Computed values

We ran Boltzmann equation in r2SCAN+rVV10 on GaAl4Sb5 (Imm2) and found that its relative coherence contribution to the lattice thermal conductivity at 300 K (BTE, r2SCAN) is 0.46 %, its ratio of κL in the most conductive direction to that in the least conductive at 300 K (Boltzmann transport, r²SCAN) is 1.28, its lowest directional κL at 300 K (r2SCAN, phonon BTE) is 32.62 W/mK, its average frequency-normalised phonon broadening at 300 K from r2SCAN including dispersion interactions is 0.3 % and its average κL at 300 K (BTE, r2SCAN) is 37.02 W/mK.